At the r²SCAN level, the palladium silver sulfide Pd6Ag5S in Immm, orthorhombic shows a permittivity at 633 nm (ε1) of -5.9 and a permittivity at 633 nm (ε2) of 18. According to r2SCAN+rVV10, CaHBr(001) (P4/nmm)/GdGaO3(001) (Pnma) has a work of separation of 0.382 J/m², a shortest distance across of 3.08 Å and an interface dipole of -0.583 eV.